Simulation summary

formula & symmetry & functional & unit cell volume (hexagonal axes) [Å³] & number of formula units Z \\
\hline
PtPd2Te3Se3 & R3 & rVV10 & 637.3 & 3 \\